## hexagonal DyCdGa (P-62m, No. 189)
r²SCAN results
resistivity at 300 K (a): 80 μΩ cm
resistivity at 300 K (c): 24 μΩ cm

## γ-Bi2MoO6, Mo 3d5/2 XPS peak
HSE results
binding energy from the valence band top: 229.08 eV

## Th2SbN2 (I4/mmm)
r²SCAN results
density: 8.94 g/cm³
energy above competing phases: -28 meV/atom
cohesive energy: 6.55 eV/atom
states at Fermi level: 0.18 per eV per atom
lab value: density = 9.17 g/cm³ ((Na0.25Bi0.75)2O2Cl type, X-ray density)

## trigonal AcCrTeO6 (P312, No. 149)
r2SCAN+U results
field gradient Vzz (Te): 2.49 ×10²¹ V/m²
field gradient's asymmetry (Te): 0.05
field gradient Vzz (O): 9.57 ×10²¹ V/m²
field gradient's asymmetry (O): 0.51
quadrupole coupling size (O): 5.93 MHz
highest NQR line (O): 1.70 MHz

## Pb2Mg6Se4Te3S (Fmm2), -3% biaxial strain in the (001) plane, other dimensions held
HSE results
theoretical smallest direct gap: 1.942 eV
energy relative to the unstrained cell: 14.70 meV/atom
mean in-plane stress, positive in tension: -2.654 GPa

## monoclinic PrBr2Cl (P21/m, No. 11)
r2SCAN+rVV10 results
remark: 4f levels left out
energy above hull: 0.0 meV/atom
density: 4.89 g/cm³

## hexagonal La2InN (P63/mmc, No. 194)
r²SCAN results
volume: 25.8 Å³ per atom

## tetragonal LaNiAsN (P4/nmm, No. 129)
r²SCAN results
field gradient Vzz (La): -6.85 ×10²¹ V/m²
field gradient's asymmetry (La): 0.00
quadrupole coupling size (La): 34.1 MHz
highest NQR line (La): 7.31 MHz
field gradient Vzz (Ni): 0.77 ×10²¹ V/m²
field gradient's asymmetry (Ni): 0.00

## orthorhombic BaCu4P2 (Cmmm, No. 65)
r²SCAN results
theoretical band gap: 0.00 eV

## zinc telluride, Ru hopping between interstitial positions, charge state 0, unpaired electrons: 2
HSE results
remark: The search reached its limit of time before it had tried every likely hop, so a lower path is likelier than usual; this method missed its lab check
migration barrier (in all three dimensions): 0.79 eV

## cubic sodium trichloride (Pm-3n, No. 223)
HSE results
theoretical band gap: 0.00 eV

## NaFeBr4 (P-42c)
r2SCAN+U+rVV10 shifted to the HSE06 gap results
refractive index at long wavelengths: 1.78
electronic permittivity: 3.17
refractive index at 589 nm: 1.88
birefringence at long wavelengths: 0.012
birefringence at 589 nm: 0.019
Abbe number: 8.8

## monoclinic HfZrTiNi3PdAs4 (Pm, No. 6)
r²SCAN results
states at the Fermi level per eV per atom of its element (Hf 5d): 0.20
states at the Fermi level per eV per atom of its element (Zr 4d): 0.21
states at the Fermi level per eV per atom of its element (Ti 3d): 0.35
states at the Fermi level per eV per atom of its element (Ni 3d): 0.14
states at the Fermi level per eV per atom of its element (Pd 4d): 0.071
states at the Fermi level per eV per atom of its element (As 4s): 0.004

## wurtzite GaN (P63mc), Be on Ga's site next to S on N's site
HSE results
binding energy (positive if they attract) (Fermi level at the valence band's top): 0.80 eV
binding energy (positive if they attract) (Fermi level at mid-gap): 1.21 eV
binding energy (positive if they attract) (Fermi level at the conduction band's bottom): 1.21 eV
binding energy (positive if they attract) (between neutral defects): 4.00 eV

## cubic Co3NiSi8 (Pm-3m, No. 221), +3% biaxial strain parallel to (110)
GFN1-xTB (tight binding) results
energy relative to the unstrained cell: 11.55 meV/atom
mean in-plane stress, positive in tension: 4.057 GPa

## TeS (P212121)
r2SCAN+rVV10 results
nearest neighbours (Te–S): 2.38 Å

## monoclinic BaMnVF7 (C2/c, No. 15)
r2SCAN+U results
energy above hull: 50 meV/atom
density: 4.68 g/cm³

## orthorhombic Sr4RhCu3 (Pmm2, No. 25)
r²SCAN results
field gradient Vzz (Rh): 3.28 ×10²¹ V/m²
field gradient's asymmetry (Rh): 0.14

## m-gallium(II) telluride
HSE06+SOC results
undoped carriers of each sign (900 K): 3.8e+15 per cm³

## tetragonal NbTiGe (I4/mmm, No. 139)
r²SCAN results
density of states within about 0.2 eV of the Fermi level: 0.582 states/eV per atom
Drude plasma energy (mean over directions): 3.841 eV
Drude plasma energy (in the basal plane): 4.352 eV
Drude plasma energy (along c): 2.525 eV
resistivity times mean free path, ρλ (mean over directions): 14.45 10⁻¹⁶ Ω m²
resistivity times mean free path, ρλ (in the basal plane): 11.27 10⁻¹⁶ Ω m²

## Rb5TlC2O6F2 (Pm)
HISS+SOC results
theoretical band gap: 5.83 eV

## orthorhombic Co2(TeO3)F2 (Pnma, No. 62)
r2SCAN+U and HSE06 results
highest polar longitudinal frequency: 775 cm-1

## tetragonal Sr2MnPd3Ge4 (P-4m2, No. 115)
r²SCAN results
magnetisation: 0.21 T
spin polarisation at Fermi level: 8 %

## monoclinic C6H8NO3P (P21, No. 4)
r2SCAN+rVV10 results
electrons per atom (filled shells, C 2p): 2.9
band centre from the valence band top (filled shells, C 2p): -4.12 eV
electrons per atom (filled shells, H 1s): 0.6
band centre from the valence band top (filled shells, H 1s): -6.03 eV
electrons per atom (filled shells, P 3p): 1.3
band centre from the valence band top (filled shells, P 3p): -5.16 eV

## ThSi2-type BaGe2 (I41/amd)
LAK results
energy of formation: -0.45 eV per atom

## trigonal TlBaCrCl6 (P-31c, No. 163)
r2SCAN+U+rVV10 results
nearest neighbours (Cr–Cl): 2.37 Å
nearest neighbours (Ba–Cl): 3.08 Å
nearest neighbours (Tl–Cl): 3.13 Å

## monoclinic cupric fluoride (C2/m, No. 12)
HSE results
theoretical band gap: 3.99 eV

## NbVIr2Sn2 (Pm)
r²SCAN results
energy above hull: 30 meV/atom
cohesive energy: 5.83 eV/atom
density: 11.04 g/cm³
formation energy with spin-orbit coupling: -0.509 eV/atom

## monoclinic molybdic oxide (Pc, No. 7), hole transport
HSE06+SOC results
Seebeck coefficient at 600 K (doping 1e+18 per cm³): 824 μV/K
Seebeck coefficient at 600 K (doping 1e+19 per cm³): 626 μV/K
Seebeck coefficient at 600 K (doping 1e+20 per cm³): 429 μV/K
Seebeck coefficient at 600 K (doping 1e+21 per cm³): 245 μV/K

## cubic Cs2InCmI6 (Fm-3m, No. 225)
r2SCAN+rVV10 results
energy of formation: -1.41 eV per atom

## rhombohedral SrZrN2 (R-3m, No. 166)
Boltzmann equation in r2SCAN results
share of the lattice thermal conductivity that is tunnelling between modes at 300 K by the Boltzmann equation in r2SCAN: 8.71 %
ratio of the best direction's lattice thermal conductivity to the worst's at 300 K by the Boltzmann equation in r2SCAN: 1.34
lattice thermal conductivity in its worst direction at 300 K by the Boltzmann equation in r2SCAN: 3.63 W/(m K)
mean width of the phonons, as a share of their frequency, at 300 K by the Boltzmann equation in r2SCAN: 6.77 %
mean lattice thermal conductivity at 300 K by the Boltzmann equation in r2SCAN: 4.45 W/(m K)

## A15 Nb3Sn (Pm-3n)
r²SCAN results
reflectance (450 nm): 54 %
reflectance (550 nm): 54 %
reflectance (633 nm): 58 %
reflectance (650 nm): 58 %